At the r²SCAN level, tetragonal HfMo5Ge2 (P-4m2) shows a phonon-limited basal-plane resistivity at 300 K of 25.93 μΩ·cm, a phonon-limited electrical resistivity ρ_c at 300 K of 42.12 μΩ·cm, an electron-phonon interaction constant lambda of 0.511 and a mean free path l_e of conduction electrons at 300 K of 4.693 nm.

At the r²SCAN level, tetragonal Ti4ZrRh (P4/mmm) shows a phonon-limited basal-plane resistivity at 300 K of 32.54 μΩ·cm, a phonon-limited electrical resistivity ρ_c at 300 K of 83.14 μΩ·cm, an electron-phonon interaction constant lambda of 0.538 and a mean free path l_e of conduction electrons at 300 K of 3.672 nm.

According to r²SCAN, hexagonal ScTe (P-6m2) has a phonon-limited basal-plane resistivity at 300 K of 58.03 μΩ·cm, a phonon-limited electrical resistivity ρ_c at 300 K of 71.48 μΩ·cm, an electron-phonon interaction constant lambda of 0.623 and a mean free path l_e of conduction electrons at 300 K of 2.289 nm.

At the PBEsol level, cubic WN (Pm-3m) (-2% biaxial strain in the (001) plane) shows a phonon-limited basal-plane resistivity at 300 K of 14.30 μΩ·cm, a phonon-limited electrical resistivity ρ_c at 300 K of 15.02 μΩ·cm, an electron-phonon interaction constant lambda of 0.477 and a mean free path l_e of conduction electrons at 300 K of 7.798 nm.